Simulation summary

r²SCAN predicts that Cu1 Pt6 Sn1 [Fm-3m, cubic] has a 5d-projected local density of states at the Fermi level per eV per platinum atom of 0.91, a 3d-projected local density of states at the Fermi level per eV per copper atom of 0.43, a 5s-projected local density of states at the Fermi level per eV per tin atom of 0.068 and a 5p-projected local density of states at the Fermi level per eV per tin atom of 0.024.